Simulation summary

[r2SCAN+rVV10] Fr2PBr5 in #107: cell volume (16 atoms) = 623.5 Å³
[r2SCAN+rVV10] Na2MgH4 in Cmce: cell volume V (Z = 4) = 336.3 Å³
[PBEsol] MoNi7 in Fm-3m: cell volume V (Z = 4) = 351.4 Å³, volume per atom = 10.98 Å³
[r2SCAN] Bi2AgAu2Ni3 in #38: conventional cell volume (Z = 2) = 287.5 Å³, volume per atom = 17.97 Å³
[r2SCAN] Bi2Hg2Cs in #139: volume of the conventional unit cell = 360.9 Å³, number of formula units Z = 2
[r2SCAN] RuZr3 in #121: unit-cell volume (Z = 8) = 657.6 Å³, volume per atom = 20.55 Å³
[HSE06] In3Pd2Cu in #164: unit cell volume = 104.0 Å³, number of formula units Z = 1
[r2SCAN] Sn2IrCo3Sc6 in #107 (remark: doubtful: it relaxed to a cell whose proportions differ from the given one's by over 8%): conventional cell volume (Z = 2) = 436.4 Å³
[rev-vdW-DF2] Lu4O4TeSe in #10: volume of the unit cell = 171.0 Å³, number of formula units Z = 1
[r2SCAN] Hf4Sc2LiNaS12 in #12: unit-cell volume = 912.0 Å³, number of formula units Z = 2
[PET-OMAD-S (machine-learned potential)] Ba2NCl in #166: cell volume (hexagonal axes, 12 atoms) = 324.0 Å³, volume per atom = 27.00 Å³
[LDA] K2RbOCl in #127: unit-cell volume (10 atoms) = 254.5 Å³, volume per atom = 25.45 Å³
[optB88-vdW] AlCuRhSc in #216: volume of the unit cell (Z = 4) = 242.7 Å³, volume per atom = 15.17 Å³
[PET-OMat-S (machine-learned potential)] B1 CdSe: conventional cell volume = 190.0 Å³, number of formula units Z = 4, volume per atom = 23.74 Å³
[PBEsol] InCs3Cl6 in #148: volume of the conventional unit cell (hexagonal axes) = 1081 Å³, number of formula units Z = 3, volume per atom = 36.05 Å³
[r2SCAN] ZnTaTi2C in #123: cell volume (Z = 1) = 72.90 Å³, volume per atom = 14.58 Å³
[r2SCAN] A15 Nb3Ge in #223: conventional cell volume = 136.2 Å³, number of atoms in the cell = 8
[r2SCAN] Zn6S5Se in #5: unit-cell volume (Z = 2) = 481.5 Å³
[r2SCAN] Ta2S in P2/c: unit cell volume (18 atoms) = 315.7 Å³
[r2SCAN+rVV10] C30H18N4O6 in #1: cell volume = 581.2 Å³, number of formula units Z = 1
[LDA] ZnCaSi in #129: unit cell volume (Z = 2) = 113.6 Å³, volume per atom = 18.93 Å³
[r2SCAN+D3(BJ)-ATM] WVSe3Te in #156: volume of the conventional unit cell (Z = 1) = 131.5 Å³
[PBE] AlCuBa2S4 in #70: cell volume (Z = 8) = 1596 Å³, volume per atom = 24.94 Å³
[r2SCAN] Pd3Mn in #194: volume of the conventional unit cell = 119.8 Å³, number of atoms in the cell = 8
[PBEsol] Ga4Ag5 in #139: conventional cell volume (Z = 2) = 303.3 Å³
[rev-vdW-DF2] ReWS4 in #187: cell volume V = 107.0 Å³, number of formula units Z = 1, volume per atom = 17.83 Å³
[PET-OMat-S (machine-learned potential)] IrRh3 in Pm-3m: unit cell volume (4 atoms) = 56.57 Å³
[PBEsol] Al4PSb2As in #25: volume of the unit cell = 202.1 Å³, number of formula units Z = 1
[PET-OMat-S (machine-learned potential)] WTi2Zr in #123: unit cell volume = 73.10 Å³, number of atoms in the cell = 4
[r2SCAN] ellisite (Tl3AsS3) in #160: cell volume (hexagonal axes, Z = 3) = 579.2 Å³
[SevenNet-0 (machine-learned potential)] FeCo2CSn in #123: unit cell volume = 57.61 Å³, number of atoms in the cell = 5
[PET-OMat-S (machine-learned potential)] InNbTaC in #187: conventional cell volume = 127.8 Å³, number of atoms in the cell = 8